First-principles data

formula, symmetry, system, method, remark, total magnetic moment per atom [Bohr magnetons per atom]
CoNi2Pd2, I4/mmm, -, optPBE-vdW, -, 0.70
RhMn3Te8, "R-3m, #166", -, r2SCAN+rVV10, -, 0.73
V3P2O8, "P-1, #2", -, r2SCAN+U, -, 0.00
ZnGe(SO4)3, R3c, -, DFT-r2SCAN, -, 0.00
TiGeMoS4, "P-1, #2", -, r2SCAN+rVV10, -, 0.00
RhNi8Se8, "Fm-3m, #225", -, DFT-r2SCAN, -, 0.14
Co2La2MgLiSi4, "C222, #21", -, r2SCAN+rVV10, -, 0.31
Gd2SiO5, "C2/c, #15", -, DFT-r2SCAN, -, 0.00
Ni3In, Pm-3m, -, DFT (LDA), -, 0.16
Bi2CoGaO6, Cm, -, r2SCAN+U, -, 0.00
Cr4MnCaSe8, "F-43m, #216", uniaxial strain ε = +0.5% along [111], HISS, -, 1.21
Co2NiAs, Cmcm, -, DFT-r2SCAN, the magnetic order is undecided, 0.82